Calculated properties

With r²SCAN, we obtain for a (105)-oriented surface of Al₄Lu (Imma) (remark: on (105), next to Al and Lu, at a higher saddle than the lowest, with the bond at 1.23 Å) an ETS for N₂ dissociation in r2SCAN of 0.60 eV.